Calculated properties

crystal	space group	theory	result
YPtAg2	I4/mmm	DFT (r2SCAN)	E_above_hull 85 meV/atom; cohesive energy of the solid 4.48 eV atom⁻¹; electronic DOS g(EF) 0.30 per eV per atom; unrenormalised electronic heat capacity coefficient 2.84 mJ/(mol K²); mass density 11.01 g/cm^3; DFT+SOC formation energy -0.570 eV atom⁻¹
Y2Co4Ge3P	P4mm	DFT (r2SCAN)	E_above_hull 6 meV/atom; cohesive energy of the solid 4.89 eV atom⁻¹; electronic DOS g(EF) 0.45 per eV per atom; unrenormalised electronic heat capacity coefficient 10.7 mJ/(mol K²); mass density 7.28 g/cm^3
BaPd2Ga2	C2/c	DFT (r2SCAN)	E_above_hull 15 meV/atom; cohesive energy of the solid 3.91 eV atom⁻¹; electronic DOS g(EF) 0.41 per eV per atom; unrenormalised electronic heat capacity coefficient 4.85 mJ/(mol K²); mass density 7.29 g/cm^3
HfZrZn2Ga	Amm2	DFT (r2SCAN)	E_above_hull 72 meV/atom; cohesive energy of the solid 3.96 eV atom⁻¹; electronic DOS g(EF) 0.40 per eV per atom; unrenormalised electronic heat capacity coefficient 4.75 mJ/(mol K²); mass density 9.03 g/cm^3; DFT+SOC formation energy -0.394 eV atom⁻¹
Sr5CaZn6	Cmmm	DFT (r2SCAN)	E_above_hull 47 meV/atom; cohesive energy of the solid 1.82 eV atom⁻¹; electronic DOS g(EF) 0.68 per eV per atom; unrenormalised electronic heat capacity coefficient 19.1 mJ/(mol K²); mass density 4.24 g/cm^3
Nb3Mn8Ir	P3m1	DFT (r2SCAN)	E_above_hull 68 meV/atom; cohesive energy of the solid 4.45 eV atom⁻¹; electronic DOS g(EF) 0.71 per eV per atom; unrenormalised electronic heat capacity coefficient 20.0 mJ/(mol K²); mass density 8.82 g/cm^3; DFT+SOC formation energy -0.097 eV atom⁻¹
Y4MgRh5	P4/mmm	DFT (r2SCAN)	E_above_hull 15 meV/atom; cohesive energy of the solid 5.34 eV atom⁻¹; electronic DOS g(EF) 0.32 per eV per atom; unrenormalised electronic heat capacity coefficient 7.5 mJ/(mol K²); mass density 7.85 g/cm^3
Nb5V5Si6	Pm	DFT (r2SCAN)	E_above_hull 26 meV/atom; cohesive energy of the solid 5.89 eV atom⁻¹; electronic DOS g(EF) 0.60 per eV per atom; unrenormalised electronic heat capacity coefficient 22.4 mJ/(mol K²); mass density 6.38 g/cm^3
BaSc2Pd9	R-3m	DFT (r2SCAN)	E_above_hull 189 meV/atom; cohesive energy of the solid 4.48 eV atom⁻¹; electronic DOS g(EF) 0.72 per eV per atom; unrenormalised electronic heat capacity coefficient 20.4 mJ/(mol K²); mass density 9.04 g/cm^3
Ba2Mg5Zn3	Ibam	DFT (r2SCAN)	E_above_hull 59 meV/atom; cohesive energy of the solid 1.80 eV atom⁻¹; electronic DOS g(EF) 0.58 per eV per atom; unrenormalised electronic heat capacity coefficient 13.6 mJ/(mol K²); mass density 3.57 g/cm^3
SrCaN	R3m	r2SCAN+rVV10	E_above_hull 19 meV/atom; cohesive energy of the solid 3.79 eV atom⁻¹; electronic DOS g(EF) 0.28 per eV per atom; unrenormalised electronic heat capacity coefficient 1.95 mJ/(mol K²); mass density 2.98 g/cm^3
IrPt	R-3m	DFT (r2SCAN)	E_above_hull 25 meV/atom; cohesive energy of the solid 6.38 eV atom⁻¹; electronic DOS g(EF) 1.24 per eV per atom; unrenormalised electronic heat capacity coefficient 5.86 mJ/(mol K²); mass density 21.8 g/cm^3; DFT+SOC formation energy 0.030 eV atom⁻¹
Ca4AlSn8	Pmm2	DFT (r2SCAN)	E_above_hull 116 meV/atom; cohesive energy of the solid 3.31 eV atom⁻¹; electronic DOS g(EF) 0.52 per eV per atom; unrenormalised electronic heat capacity coefficient 16.0 mJ/(mol K²); mass density 5.21 g/cm^3; DFT+SOC formation energy -0.391 eV atom⁻¹
Ca6RhAu5	Immm	DFT (r2SCAN)	E_above_hull 45 meV/atom; cohesive energy of the solid 3.66 eV atom⁻¹; electronic DOS g(EF) 0.58 per eV per atom; unrenormalised electronic heat capacity coefficient 16.3 mJ/(mol K²); mass density 8.06 g/cm^3; DFT+SOC formation energy -0.735 eV atom⁻¹
Fe2NbS3	P21/m	r2SCAN+rVV10	E_above_hull 154 meV/atom; cohesive energy of the solid 5.01 eV atom⁻¹; electronic DOS g(EF) 0.18 per eV per atom; unrenormalised electronic heat capacity coefficient 2.52 mJ/(mol K²); mass density 4.54 g/cm^3
AgAu2	P-3m1	DFT (r2SCAN)	E_above_hull 32 meV/atom; cohesive energy of the solid 3.27 eV atom⁻¹; electronic DOS g(EF) 0.27 per eV per atom; unrenormalised electronic heat capacity coefficient 1.89 mJ/(mol K²); mass density 15.81 g/cm^3; DFT+SOC formation energy -0.032 eV atom⁻¹
Tb2Fe2Si2C	C2/m	DFT (r2SCAN)	E_above_hull 0.0 meV/atom; electronic DOS g(EF) 0.33 per eV per atom; unrenormalised electronic heat capacity coefficient 5.46 mJ/(mol K²); mass density 7.49 g/cm^3; net magnetic moment excluding 4f moments 0.00 μB per formula unit
BaAu2P	I-4m2	r2SCAN+rVV10	E_above_hull 33 meV/atom; cohesive energy of the solid 4.10 eV atom⁻¹; electronic DOS g(EF) 0.42 per eV per atom; unrenormalised electronic heat capacity coefficient 4.00 mJ/(mol K²); mass density 9.63 g/cm^3; DFT+SOC formation energy -0.752 eV atom⁻¹
YRu3Si7	R-3c	DFT (r2SCAN)	E_above_hull 107 meV/atom; cohesive energy of the solid 5.60 eV atom⁻¹; electronic DOS g(EF) 0.47 per eV per atom; unrenormalised electronic heat capacity coefficient 12.1 mJ/(mol K²); mass density 5.90 g/cm^3
Nb3V3Sb2	Pmm2	DFT (r2SCAN)	E_above_hull 68 meV/atom; cohesive energy of the solid 5.05 eV atom⁻¹; electronic DOS g(EF) 0.37 per eV per atom; unrenormalised electronic heat capacity coefficient 7.04 mJ/(mol K²); mass density 8.37 g/cm^3; DFT+SOC formation energy -0.251 eV atom⁻¹
Pt2Ag8Au	C2/m	DFT (r2SCAN)	E_above_hull 24 meV/atom; cohesive energy of the solid 3.46 eV atom⁻¹; electronic DOS g(EF) 0.30 per eV per atom; unrenormalised electronic heat capacity coefficient 7.8 mJ/(mol K²); mass density 13 g/cm^3; DFT+SOC formation energy -0.019 eV atom⁻¹
La2Rh5Cu5	Pmmm	DFT (r2SCAN)	E_above_hull 9 meV/atom; cohesive energy of the solid 4.91 eV atom⁻¹; electronic DOS g(EF) 0.62 per eV per atom; unrenormalised electronic heat capacity coefficient 17.4 mJ/(mol K²); mass density 9.45 g/cm^3
Ti4FeZn	P4/mmm	DFT (r2SCAN)	E_above_hull 20 meV/atom; cohesive energy of the solid 4.29 eV atom⁻¹; electronic DOS g(EF) 0.59 per eV per atom; unrenormalised electronic heat capacity coefficient 8.40 mJ/(mol K²); mass density 5.75 g/cm^3
Co2Nb9S6	P-62m	DFT (r2SCAN)	E_above_hull 0.0 meV/atom; cohesive energy of the solid 5.88 eV atom⁻¹; electronic DOS g(EF) 0.35 per eV per atom; unrenormalised electronic heat capacity coefficient 14.1 mJ/(mol K²); mass density 6.14 g/cm^3
Sc2CoInC	P4/mmm	DFT (r2SCAN)	E_above_hull 83 meV/atom; cohesive energy of the solid 5.03 eV atom⁻¹; electronic DOS g(EF) 0.48 per eV per atom; unrenormalised electronic heat capacity coefficient 5.70 mJ/(mol K²); mass density 5.67 g/cm^3
U2RuC2	I4/mmm	DFT (r2SCAN)	E_above_hull 0.0 meV/atom; cohesive energy of the solid 6.82 eV atom⁻¹; electronic DOS g(EF) 0.43 per eV per atom; unrenormalised electronic heat capacity coefficient 5.10 mJ/(mol K²); mass density 13.4 g/cm^3; DFT+SOC formation energy -0.417 eV atom⁻¹
Sr3ScHf2As6	C2/m	r2SCAN+rVV10	E_above_hull 27 meV/atom; cohesive energy of the solid 4.83 eV atom⁻¹; electronic DOS g(EF) 0.22 per eV per atom; unrenormalised electronic heat capacity coefficient 6.4 mJ/(mol K²); mass density 6.27 g/cm^3; DFT+SOC formation energy -1.351 eV atom⁻¹
Y5Ir2Pb	I4/mcm	DFT (r2SCAN)	E_above_hull 23 meV/atom; cohesive energy of the solid 5.49 eV atom⁻¹; electronic DOS g(EF) 0.91 per eV per atom; unrenormalised electronic heat capacity coefficient 17.20 mJ/(mol K²); mass density 8.31 g/cm^3; DFT+SOC formation energy -0.785 eV atom⁻¹
La3Rh4Zn7	C2/m	DFT (r2SCAN)	E_above_hull 72 meV/atom; cohesive energy of the solid 3.70 eV atom⁻¹; electronic DOS g(EF) 0.45 per eV per atom; unrenormalised electronic heat capacity coefficient 15.0 mJ/(mol K²); mass density 8.20 g/cm^3
La2Rh3IrAs4	P-4m2	DFT (r2SCAN)	E_above_hull 18 meV/atom; cohesive energy of the solid 5.29 eV atom⁻¹; electronic DOS g(EF) 0.54 per eV per atom; unrenormalised electronic heat capacity coefficient 12.8 mJ/(mol K²); mass density 9.63 g/cm^3; DFT+SOC formation energy -1.012 eV atom⁻¹
BaSr8Au4	C2/m	DFT (r2SCAN)	E_above_hull 24 meV/atom; cohesive energy of the solid 2.84 eV atom⁻¹; electronic DOS g(EF) 0.67 per eV per atom; unrenormalised electronic heat capacity coefficient 20.4 mJ/(mol K²); mass density 4.71 g/cm^3; DFT+SOC formation energy -0.524 eV atom⁻¹
Mg3Ag2Al4	C2/m	DFT (r2SCAN)	E_above_hull 120 meV/atom; cohesive energy of the solid 2.80 eV atom⁻¹; electronic DOS g(EF) 0.28 per eV per atom; unrenormalised electronic heat capacity coefficient 6.03 mJ/(mol K²); mass density 3.87 g/cm^3